Computed values

orthorhombic CuSi2P3 (No. 44) (at p = 6 GPa) was studied in hybrid DFT (HSE06), where its calculated Eg^dir equals 0.204 eV.
monoclinic C4H12Al2B12Cl12 (No. 14) was studied in rVV10, where its calculated Eg^dir equals 3.160 eV.
Within TPSSh, tetragonal hafnium titanate (HfTiO4) (No. 109) is found to have a calculated Eg^dir of 3.559 eV.
Within DD-r²SCANH, tetragonal Cd2SiS4 (No. 121) (with the lattice vectors of Hg2SiS4) is found to have a calculated Eg^dir of 4.343 eV.
rhombohedral GeSc2Te4 (No. 166) was studied in hybrid DFT (HSE06), where its calculated Eg^dir equals 1.539 eV.
Within N12, hexagonal InGa2P3 (No. 186) is found to have a calculated Eg^dir of 1.190 eV.
Within HISS, tetragonal Cs2GeCl5I (No. 107) (+1.5% equibiaxial strain in (110)) is found to have a calculated Eg^dir of 2.595 eV.
tetragonal CdZnS2 (No. 115) (at p = 0.5 GPa) was studied in PBE0, where its calculated Eg^dir equals 3.147 eV.